{"formula": "MgFe6Ge4", "case": "(0001) film, about 13 Å thick (on the ordered crystal's own axes), with Pb for the outermost Ge", "xc": "PBEsol+DMFT", "computed VBM–CBM gap [eV]": 0.0}
{"formula": "Sc3O", "sg": "P63/mcm", "xc": "r2SCAN", "remark": "metallic, and in good metals electrons carry most of the heat", "electronic contribution to the thermal conductivity at 300 K (Wiedemann–Franz law) [W/(m·K)]": 16, "B/G": 1.58, "longitudinal elastic wave velocity (v_l) [km/s]": 6.84, "shear wave velocity [km/s]": 4.01, "mean sound velocity v_m [km/s]": 4.45, "Debye temperature [K]": 502, "κ_L,min [W/(m·K)]": 1.2}
{"formula": "monoclinic YScO4", "sg": "#8", "xc": "rSCAN", "remark": "doubtful: it includes the strain energy of another functional's geometry", "formation energy per atom [eV per atom]": -3.2}
{"formula": "LaCoGe3", "sg": "I4mm", "xc": "r²SCAN+rVV10", "shear modulus [GPa]": 62, "E [GPa]": 156}
{"formula": "1T-TiSe2", "sg": "P-3m1", "case": "Ge substituting for Se, 1 in 18", "xc": "r²SCAN+rVV10", "cell parameter a [angstrom]": 3.543, "length of lattice vector c [angstrom]": 5.975, "average bond length at the dopant site (3 nearest neighbors) [angstrom]": 2.688, "per-atom volume change ΔV/V_0 [%]": -2.139}
{"formula": "monoclinic CoNi3Pt", "sg": "#11", "xc": "r²SCAN with spin–orbit coupling", "orbital moment μ_L of Co for b-axis magnetisation [Bohr magnetons]": 0.060}
{"formula": "trigonal Y3VAl12C12", "sg": "#164", "xc": "r2SCAN", "density [g cm⁻³]": 3.86, "formation energy with respect to competing phases [meV/atom]": 43, "atomization energy per atom [eV per atom]": 5.78}
{"formula": "orthorhombic YMgCo2Ni2", "sg": "#44", "xc": "r2SCAN", "plasma energy [eV]": 3.32, "Fermi velocity v_F (rms) [×10⁵ m/s]": 3.79, "ρ_0 × λ [×10⁻¹⁶ Ω m²]": 19.7, "smallest principal plasma frequency [eV]": 3.13, "largest principal plasma frequency [eV]": 3.52, "ρ_0λ along the best axis [×10⁻¹⁶ Ω m²]": 16.5}